trigonal Ag2ClI in #156
functional: DFT (r2SCAN)
electronic permittivity by r2SCAN: 4.21

orthorhombic AsCsH2O4
functional: DFT (r2SCAN)
electronic permittivity by r2SCAN: 2.41